Computed values

HSE06 gives Co migration by the interstitial mechanism in GaN (wurtzite, charge +2, unpaired electrons: 3) (remark: this method missed its lab check) an activation energy for migration in the (0 0 1) plane of 1.30 eV.
HSE06 gives B migration by the interstitial mechanism in ZnTe in F-43m (zinc-blende, charge +1) an E_mig for 3D diffusion of 0.99 eV.
RPA+ on HSE06's orbitals gives In migration by the vacancy mechanism in CdTe (zinc-blende, on Cd's site, paired with a vacancy of Cd, charge -1) (remark: this method missed its lab check) a barrier to long-range migration in 3D of 1.37 eV.
RPA+ on r2SCAN's orbitals gives V(Al)-mediated La(Al) diffusion in aluminium nitride (wurtzite, q=-3) (remark: this method missed its lab check) an activation energy for migration in the (0 0 1) plane of 3.22 eV.
HSE06 predicts that diffusion of interstitial tin in hexagonal carborundum in P63mc (4H, q=0) (remark: r2SCAN's barrier changed by +0.55 eV from the smaller supercell to the larger, so it may not be converged in the cell's size) has a (0 0 1) in-plane migration barrier of 2.69 eV.
r²SCAN gives V(Mg)-mediated Ga(Mg) diffusion in cubic magnesium monoxide in Fm-3m (rock-salt, q=-1) an E_mig for 3D diffusion of 2.05 eV and a maximum saddle-point energy of jumps in which the solute moves of 1.94 eV.
CCSD(T) embedded in RPA+ gives migration of the lithium vacancy in lithium metatantalate (rhombohedral, q=-1) (remark: not checked against measurements) a migration barrier for a nearest-neighbor hop of 3.75 Å of 1.34 eV.
HSE06 gives diffusion of interstitial beryllium in tetragonal ordered In0.5Ga0.5As in P-4m2 (ordered zinc-blende, q=+2) a (0 0 1) in-plane migration barrier of 0.96 eV.